Computed values

We ran r2SCAN on C49 Ge$_2$Hf and found that its TCR at 300 K is 0.36 % per K, its specific electrical resistance at 77 K is 4.0 μΩ-cm, its resistivity of a 8 nm nanowire along the most favorable of the three axes at 300 K is 38 μΩ-cm, its current-weighted average electron MFP ⟨ℓ⟩ at 300 K is 9.6 nm, its Drude relaxation time at 300 K is 12 fs and its Wiedemann–Franz electronic thermal conductivity at 300 K is 28 W m-1 K-1.

We ran PBEsol with spin–orbit coupling on Ru$_3$Ta (Pm-3m) and found that its TCR at 300 K is 0.36 % per K, its specific electrical resistance at 77 K is 2.0 μΩ-cm, its resistivity of a 8 nm nanowire along the most favorable of the three axes at 300 K is 19 μΩ-cm, its current-weighted average electron MFP ⟨ℓ⟩ at 300 K is 4.9 nm, its Drude relaxation time at 300 K is 6.3 fs and its Wiedemann–Franz electronic thermal conductivity at 300 K is 57 W m-1 K-1.